Q: What does r²SCAN give for Zr2Ni2InSb (space group I-42d, tetragonal) (remark: without LO-TO splitting)?
A: The highest phonon wavenumber at q = 0 (without LO–TO splitting) is 230 cm⁻¹.

Q: What does r²SCAN give for CuCrHfS4 (space group Imma, orthorhombic) (remark: without LO-TO splitting)?
A: The highest phonon wavenumber at q = 0 (without LO–TO splitting) is 396 cm⁻¹.